| Formula | Space group | Theory | Result |
|---|---|---|---|
| Ca<sub>2</sub>Pd<sub>3</sub>Be | P6<sub>3</sub>/mmc | r2SCAN | volume of the conventional unit cell (Z = 2) 212.0 Å³ |
| Ba<sub>2</sub>CrO<sub>3</sub>F | P4/nmm | PBE+U | volume of the conventional unit cell (Z = 2) 225.4 Å³; volume per atom 16.10 Å³ |
| BeAg2SnTe4 | I-42m, #121 | PBEsol+SOC | volume of the conventional unit cell 470.6 Å³; number of formula units Z 2 |
| KTl<sub>3</sub>Co<sub>2</sub>Cl<sub>8</sub> | P-3m1 | r2SCAN+U+rVV10 | volume of the conventional unit cell (14 atoms) 414.8 Å³ |
| LiTiVO<sub>4</sub> | Cmcm | r2SCAN | volume of the conventional unit cell 298.5 Å³; number of formula units Z 4 |
| SiGe<sub>3</sub>N<sub>4</sub>O<sub>2</sub> | P1 | SevenNet-0+D3(BJ) (machine-learned potential) | volume of the conventional unit cell 133.2 Å³; number of formula units Z 1; volume per atom 13.32 Å³ |
| CsSnClI<sub>2</sub> | P4/mmm | r2SCAN | volume of the conventional unit cell (Z = 1) 218.2 Å³ |
| VO(AsO<sub>4</sub>) (vanadyl arsenate) | P1 | r2SCAN+U | volume of the conventional unit cell (Z = 2) 180.2 Å³ |
| ScInO3 | R3c | LDA | volume of the conventional unit cell (hexagonal axes) 356.1 Å³; number of formula units Z 6 |
| Ca<sub>2</sub>Pt<sub>3</sub>Si | R-3m | HSE06 | volume of the conventional unit cell (hexagonal axes) 323.4 Å³; number of atoms in the cell 18; volume per atom 17.97 Å³ |
| SrTiO<sub>3</sub> (strontium titanium trioxide) | P4mm | PBE | volume of the conventional unit cell 61.51 Å³; number of formula units Z 1 |
| Bi<sub>2</sub>Sb<sub>2</sub>Se<sub>3</sub>Te<sub>3</sub> | Cm | SevenNet-l3i5+D3(BJ) (machine-learned potential) | volume of the conventional unit cell 593.9 Å³; number of formula units Z 2 |
| Ca<sub>4</sub>RhAg<sub>3</sub> | R-3m | PET-MAD-S 1.6 (machine-learned potential) | volume of the conventional unit cell (hexagonal axes, Z = 3) 561.4 Å³ |
| HoBiIn<sub>2</sub>O<sub>6</sub> | Pmc2<sub>1</sub> | r2SCAN | volume of the conventional unit cell (20 atoms) 264.6 Å³ |
| Ga3N2Sb | I-4m2 | PBEsol | volume of the conventional unit cell 194.4 Å³; number of atoms in the cell 12; volume per atom 16.20 Å³ |
| Ta<sub>5</sub>NbN<sub>10</sub> | Amm2 | HSE06 | volume of the conventional unit cell 406.5 Å³; number of formula units Z 2 |
| InBAl<sub>2</sub>Sb<sub>4</sub> | Pmm2 | revPBE | volume of the conventional unit cell (8 atoms) 232.4 Å³ |
| Sn<sub>4</sub>TiS<sub>4</sub>Se<sub>6</sub> | P3m1 | r2SCAN+D3(BJ) | volume of the conventional unit cell 362.9 Å³; number of atoms in the cell 15; volume per atom 24.19 Å³ |
| NiIr<sub>7</sub> | Fm-3m | r2SCAN | volume of the conventional unit cell 444.8 Å³; number of formula units Z 4; volume per atom 13.90 Å³ |
| GeSiN2O | P21 | r2SCAN | volume of the conventional unit cell (10 atoms) 128.1 Å³ |
| TiV2O4 | Fd-3m | PBE0 | volume of the conventional unit cell 612.6 Å³; number of atoms in the cell 56 |
| Pd<sub>2</sub>AgSn<sub>2</sub> | P3m1 | PBEsol | volume of the conventional unit cell 95.38 Å³; number of formula units Z 1 |
| NbS<sub>2</sub> (niobium(IV) sulfide) | R-3m | HSE06+D3(BJ) | volume of the conventional unit cell (hexagonal axes) 164.9 Å³; number of formula units Z 3 |
| VP (vanadium monophosphide) | I4<sub>1</sub>md | LDA | volume of the conventional unit cell 101.2 Å³; number of formula units Z 4 |
| SrCaBrCl3 | R3m | rev-vdW-DF2 | volume of the conventional unit cell (hexagonal axes) 507.7 Å³; number of formula units Z 3; volume per atom 28.21 Å³ |
| LaYRe<sub>4</sub>Si<sub>2</sub>C<sub>2</sub> | Amm2 | PBE | volume of the conventional unit cell (20 atoms) 322.8 Å³ |
| Sc2SnSe4 | Cmcm | r2SCAN+rVV10 | volume of the conventional unit cell (28 atoms) 674.2 Å³ |
| γ-lead(II) orthovanadate | - | PBE | volume of the conventional unit cell (hexagonal axes, 39 atoms) 587.3 Å³ |
| Pb2CaSbBr2Cl | P4/mmm | PET-OMAD-S (machine-learned potential) | volume of the conventional unit cell 229.7 Å³; number of atoms in the cell 7 |
| NaCu<sub>3</sub>SSe | P3m1 | PBEsol | volume of the conventional unit cell 125.8 Å³; number of formula units Z 1 |
| PtNiGe<sub>2</sub> | Pmn2<sub>1</sub> | PBEsol | volume of the conventional unit cell 118.1 Å³; number of formula units Z 2 |
| IrCu<sub>3</sub>N | Pm-3m | PBE | volume of the conventional unit cell 58.41 Å³; number of formula units Z 1 |